First-principles data

| Formula | Space group | System | Functional | Result |
|---|---|---|---|---|
| Pt3Te2 | R-3m | (0001) surface, slab: large | BEEF-vdW, on RPBE's structures | adsorption energy of H by BEEF-vdW 0.18 eV; adsorption energy of OOH by BEEF-vdW 3.85 eV; adsorption energy of H less that of OOH by BEEF-vdW -3.67 eV |
| Ga3Zr2 | Fdd2 | (100) surface | BEEF-vdW, on RPBE's structures | adsorption energy of H by BEEF-vdW -0.49 eV |
| Zr3CAs | Cmcm | (130) surface | BEEF-vdW, on RPBE's structures | adsorption energy of H by BEEF-vdW -1.36 eV |